Within r2SCAN+rVV10, zinc blende BiGa is found to have an imaginary part of the dielectric constant due to interband transitions at 0.5 eV of 6.4, an imaginary part of the dielectric constant due to interband transitions at 0.75 eV of 10, an imaginary part of the dielectric constant due to interband transitions at 1 eV of 23, an imaginary part of the dielectric constant due to interband transitions at 1.25 eV of 26, an imaginary part of the dielectric constant due to interband transitions at 1.5 eV of 21 and an imaginary part of the dielectric constant due to interband transitions at 2 eV of 14.
Mg3Ag4Al2 in C2/m was studied in DFT-r2SCAN, where its imaginary part of the dielectric constant due to interband transitions at 3 eV equals 11 and its imaginary part of the dielectric constant due to interband transitions at 5 eV equals 2.2.
Within DFT-r2SCAN, CaMgRh in Pnma, no. 62 is found to have an imaginary part of the dielectric constant due to interband transitions at 3 eV of 8.8 and an imaginary part of the dielectric constant due to interband transitions at 5 eV of 3.3.
Au4Ga2Sr3 in C2/m, no. 12 was studied in DFT-r2SCAN, where its imaginary part of the dielectric constant due to interband transitions at 3 eV equals 8.1 and its imaginary part of the dielectric constant due to interband transitions at 5 eV equals 5.4.
In2Pd3Zn2 in C2/m, no. 12 was studied in DFT-r2SCAN, where its imaginary part of the dielectric constant due to interband transitions at 0.5 eV equals 58, its imaginary part of the dielectric constant due to interband transitions at 0.75 eV equals 28, its imaginary part of the dielectric constant due to interband transitions at 1 eV equals 22, its imaginary part of the dielectric constant due to interband transitions at 1.25 eV equals 16, its imaginary part of the dielectric constant due to interband transitions at 1.5 eV equals 12 and its imaginary part of the dielectric constant due to interband transitions at 2 eV equals 7.8.
Within DFT-r2SCAN, Ir6Sc5Zn in Immm, no. 71 is found to have an imaginary part of the dielectric constant due to interband transitions at 3 eV of 8.4 and an imaginary part of the dielectric constant due to interband transitions at 5 eV of 18.
Within DFT-r2SCAN, AlLi2Rh in F-43m, no. 216 is found to have an imaginary part of the dielectric constant due to interband transitions at 3 eV of 7.2 and an imaginary part of the dielectric constant due to interband transitions at 5 eV of 2.1.
CGeNbV in P-3m1, no. 164 was studied in DFT-r2SCAN, where its imaginary part of the dielectric constant due to interband transitions at 0.5 eV equals 52, its imaginary part of the dielectric constant due to interband transitions at 0.75 eV equals 49, its imaginary part of the dielectric constant due to interband transitions at 1 eV equals 47, its imaginary part of the dielectric constant due to interband transitions at 1.25 eV equals 39, its imaginary part of the dielectric constant due to interband transitions at 1.5 eV equals 26 and its imaginary part of the dielectric constant due to interband transitions at 2 eV equals 18.